formula; symmetry; functional; compression modulus [GPa]
Nb2LaBa3O9; P-3m1; r2SCAN; 128